Cs2O3Pb(110) (space group Cmcm, orthorhombic); DFT-r2SCAN; surface ionization energy: 3.38 eV
PSb3Ti5 (space group P63/mcm, hexagonal); DFT-r2SCAN; electrons per atom (filled shells, P 3p): 3.7; band centre from the Fermi level (filled shells, P 3p): -4.68 eV